{"formula": "Ni2Sn3", "sg": "R-3c", "xc": "r2SCAN", "convex hull distance ΔE_hull [meV atom⁻¹]": 54, "cohesive energy [eV atom⁻¹]": 3.93, "DOS at the Fermi level [per eV per atom]": 0.52, "unenhanced Sommerfeld coefficient γ [mJ/(mol K²)]": 6.15, "crystal density [g cm⁻³]": 8.05, "spin-orbit-corrected formation energy per atom [eV atom⁻¹]": -0.111}